Calculations on Cu1 In1 Se4 Si1 (space group I-4) with hybrid DFT (HSE06) yield a valence-band N<sub>v</sub>*K* at the HSE06 level of 0.7, a hole mass m<sub>h</sub> along the lowest-mass direction with the HSE06 hybrid functional of 0.63 m₀, a largest principal hole effective mass (HSE06) of 0.99 m₀, a minimum vertical separation between the two highest valence bands near the VBM (HSE06) of 0.12 eV, an assured valence-band Fermi surface complexity factor N<sub>v</sub>*K* from HSE06 of 0.7 and an assured valence-band density of states effective mass at the HSE06 level of 0.56 m₀.